Simulation summary

When H2Si2O3 (R-3) is measured, the density is 1.88 g/cm³ (293 K).
Task: estimate the r2SCAN+rVV10 result for H2Si2O3 [R-3].
Answer: energy above hull 35 meV/atom, cohesive energy 5.20 eV/atom and density 2.09 g/cm³